Within r2SCAN+rVV10, Cs2Hg2CdTe4 (Ibam) is found to have a crystal density of 6.21 g/cm3, a decomposition energy (negative if stable) of -1 meV atom⁻¹ and an E_coh of 2.29 eV/atom. Within r2SCAN+rVV10, rhombohedral Ga2SnTe3 (R3m, no. 160) is found to have a crystal density of 5.45 g/cm3, a decomposition energy (negative if stable) of 40 meV atom⁻¹ and an E_coh of 3.17 eV/atom. Within r2SCAN+rVV10, tetragonal TaPt (P4/mmm, no. 123) is found to have a crystal density of 18.89 g/cm3, a decomposition energy (negative if stable) of 195 meV atom⁻¹, an E_coh of 7.73 eV/atom and a N(EF) of 0.77 per eV per atom. triclinic Li11Co2N7 (P1, no. 1) was studied in r2SCAN, where its crystal density equals 2.62 g/cm3, its decomposition energy (negative if stable) equals 49 meV atom⁻¹ and its E_coh equals 3.38 eV/atom. Re4Os2PdC (P-6m2) was studied in r2SCAN, where its crystal density equals 19.35 g/cm3, its decomposition energy (negative if stable) equals 76 meV atom⁻¹, its E_coh equals 7.27 eV/atom and its N(EF) equals 0.71 per eV per atom. Within r2SCAN, Cs3Gd2O5 (Pm) is found to have a crystal density of 6.53 g/cm3, a decomposition energy (negative if stable) of 37 meV atom⁻¹ and an E_coh of 4.87 eV/atom. cubic Na2NiIrH6 (Fm-3m, no. 225) was studied in r2SCAN, where its crystal density equals 5.95 g/cm3, its E_coh equals 3.07 eV/atom and its N(EF) equals 0.129 per eV per atom. triclinic SrS5O16 (P1, no. 1) was studied in r2SCAN+rVV10, where its crystal density equals 2.66 g/cm3, its decomposition energy (negative if stable) equals 37 meV atom⁻¹ and its E_coh equals 4.38 eV/atom.